Simulation summary

copper tungsten telluride (Cu2WTe4) in No. 111 by r2SCAN+rVV10 and r2SCAN → stiffness matrix element C11 69.1 GPa, stiffness matrix element C12 15.9 GPa, stiffness matrix element C13 10.3 GPa, stiffness matrix element C33 31.1 GPa, stiffness matrix element C44 9.8 GPa, stiffness matrix element C66 21.8 GPa
La4Ag2N in C2/m by DFT (r2SCAN) → stiffness matrix element C46 0.2 GPa
GdWN3 in P21/m by DFT (r2SCAN) → stiffness matrix element C46 -8.3 GPa
CaMg3Ag in Cmmm by DFT (r2SCAN) → stiffness matrix element C44 32.9 GPa, stiffness matrix element C55 39.4 GPa, stiffness matrix element C66 13.6 GPa
BaMg6Sn2 in P4/mmm by DFT (r2SCAN) → stiffness matrix element C11 78.5 GPa, stiffness matrix element C12 12.1 GPa, stiffness matrix element C13 30.3 GPa, stiffness matrix element C33 55.5 GPa, stiffness matrix element C44 31.3 GPa, stiffness matrix element C66 26.2 GPa
C8H8Cl4N4Zn in No. 63 by r2SCAN+rVV10 → stiffness matrix element C11 46.4 GPa, stiffness matrix element C12 12.8 GPa, stiffness matrix element C13 14.2 GPa, stiffness matrix element C22 23.6 GPa, stiffness matrix element C23 17.4 GPa, stiffness matrix element C33 22.4 GPa
ruthenium copper phosphide (RuCuP) in No. 31 by DFT (r2SCAN) → stiffness matrix element C11 227 GPa, stiffness matrix element C12 93.7 GPa, stiffness matrix element C13 143 GPa, stiffness matrix element C22 242 GPa, stiffness matrix element C23 140 GPa, stiffness matrix element C33 310 GPa
magnesium cobalt chromium oxide (MgCoCr4O8) in No. 119 by r2SCAN+U and HSE06 → stiffness matrix element C11 315 GPa, stiffness matrix element C12 114 GPa, stiffness matrix element C13 155 GPa, stiffness matrix element C33 257 GPa, stiffness matrix element C44 93.6 GPa, stiffness matrix element C66 54.7 GPa
Mg-Ir-Pt compound Mg3IrPt2 in No. 123 by DFT (r2SCAN) → stiffness matrix element C11 155 GPa, stiffness matrix element C12 150 GPa, stiffness matrix element C13 119 GPa, stiffness matrix element C33 206 GPa, stiffness matrix element C44 92.8 GPa, stiffness matrix element C66 95.9 GPa
YAu6In in C2/m by DFT (r2SCAN) → stiffness matrix element C11 169 GPa, stiffness matrix element C12 106 GPa, stiffness matrix element C13 95.8 GPa, stiffness matrix element C22 122 GPa, stiffness matrix element C23 107 GPa, stiffness matrix element C33 154 GPa
yttrium bismuth iron oxide (YBi2FeO6) in No. 146 by r2SCAN+U → stiffness matrix element C15 -13.2 GPa
YSb3S6 in No. 11 by r2SCAN+rVV10 → stiffness matrix element C46 8.7 GPa
Hf3TiSi4 in Pm by DFT (r2SCAN) → stiffness matrix element C44 153 GPa, stiffness matrix element C55 101 GPa, stiffness matrix element C66 89.0 GPa, stiffness matrix element C15 -4.6 GPa, stiffness matrix element C25 2.3 GPa, stiffness matrix element C35 -5.0 GPa
Ti8GeSi7 in P-1 by DFT (r2SCAN) → stiffness matrix element C44 113 GPa, stiffness matrix element C55 131 GPa, stiffness matrix element C66 95.6 GPa, stiffness matrix element C14 0.0 GPa, stiffness matrix element C15 0.0 GPa, stiffness matrix element C16 22.3 GPa
CaCr(CO3)2 in No. 2 by r2SCAN+U → stiffness matrix element C11 214 GPa, stiffness matrix element C12 77.4 GPa, stiffness matrix element C13 66.4 GPa, stiffness matrix element C22 126 GPa, stiffness matrix element C23 56.3 GPa, stiffness matrix element C33 95.3 GPa
V2CAs MAX phase by DFT (r2SCAN) → stiffness matrix element C11 353 GPa, stiffness matrix element C12 125 GPa, stiffness matrix element C13 157 GPa, stiffness matrix element C33 359 GPa, stiffness matrix element C44 173 GPa
In3AsSe2S in No. 31 by r2SCAN+rVV10 and r2SCAN → stiffness matrix element C11 76.0 GPa, stiffness matrix element C12 8.7 GPa, stiffness matrix element C13 21.9 GPa, stiffness matrix element C22 58.2 GPa, stiffness matrix element C23 22.7 GPa, stiffness matrix element C33 40.0 GPa
mercury beryllium selenide (HgBeSe2) in No. 122 by DFT (r2SCAN) → stiffness matrix element C11 94.3 GPa, stiffness matrix element C12 52.7 GPa, stiffness matrix element C13 50.1 GPa, stiffness matrix element C33 80.4 GPa, stiffness matrix element C44 37.7 GPa, stiffness matrix element C66 41.6 GPa
tetragonal SrC2 in I4/mmm by DFT (r2SCAN) (remark: elastically unstable) → stiffness matrix element C11 89.2 GPa, stiffness matrix element C12 30.8 GPa, stiffness matrix element C13 16.0 GPa, stiffness matrix element C33 184 GPa, stiffness matrix element C44 -1.1 GPa, stiffness matrix element C66 40.6 GPa
Dy2CuGe4O12 in No. 2 by DFT (r2SCAN) → stiffness matrix element C11 135 GPa, stiffness matrix element C12 75.8 GPa, stiffness matrix element C13 86.1 GPa, stiffness matrix element C22 177 GPa, stiffness matrix element C23 84.9 GPa, stiffness matrix element C33 200 GPa
fergusonite-type NdTaO4 by DFT (r2SCAN) → stiffness matrix element C11 257 GPa, stiffness matrix element C12 70.8 GPa, stiffness matrix element C13 127 GPa, stiffness matrix element C22 215 GPa, stiffness matrix element C23 108 GPa, stiffness matrix element C33 281 GPa
samarium telluride (Sm2Te3) in No. 62 by r2SCAN+rVV10 → stiffness matrix element C11 107 GPa, stiffness matrix element C12 37.4 GPa, stiffness matrix element C13 40.7 GPa, stiffness matrix element C22 97.5 GPa, stiffness matrix element C23 38.5 GPa, stiffness matrix element C33 77.7 GPa
Sr3Cu2 in R-3 by DFT (r2SCAN) → stiffness matrix element C15 -0.3 GPa
Mn2Rh4GaGe in R-3m by DFT (r2SCAN) → stiffness matrix element C11 342 GPa, stiffness matrix element C12 142 GPa, stiffness matrix element C13 131 GPa, stiffness matrix element C33 356 GPa, stiffness matrix element C44 90.5 GPa, stiffness matrix element C14 -13.1 GPa